Within r2SCAN, HfTa4Nb (#164) is found to have a formation energy of 0.08 eV/atom.

CaNiO2 (#15) was studied in r2SCAN+U, where its formation energy equals -2.20 eV/atom.

Sc2S3 (#167) was studied in r2SCAN+rVV10, where its formation energy equals -2.18 eV/atom. Measurements on Sc2S3 (Fddd) find a formation enthalpy of -1171.5 kJ/mol (298 K).

Mn3Zn (P4/mmm) was studied in r2SCAN, where its formation energy equals -0.03 eV/atom.

Within r2SCAN, Hf2Zn2Al (#65) is found to have a formation energy of -0.34 eV/atom.

Within r2SCAN+rVV10, K6BrCl5 (#12) is found to have a formation energy of -2.23 eV/atom.

Within r2SCAN+rVV10, Hg3Cd4Te6I2 (#156) is found to have a formation energy of -0.37 eV/atom.

Within BEEF-vdW, VPdGa (#189) (remark: doubtful) is found to have a formation energy of -0.21 eV/atom.